SrSiOSe2 (P212121) was studied in HSE06, where its volume of the unit cell equals 483.1 Å³, its number of formula units Z equals 4 and its volume per atom equals 24.16 Å³.
Within MS0, LiBaNb2O6 (P4/mmm) is found to have a volume of the unit cell (10 atoms) of 129.8 Å³ and a volume per atom of 12.98 Å³.
HfTiPd4Al2 (P-6m2) was studied in PET-OMat-S (machine-learned potential), where its volume of the unit cell equals 132.8 Å³ and its number of formula units Z equals 1.
Ta2Fe3Al (P4/mmm) was studied in PET-OMat-S (machine-learned potential), where its volume of the unit cell equals 81.21 Å³ and its number of atoms in the cell equals 6.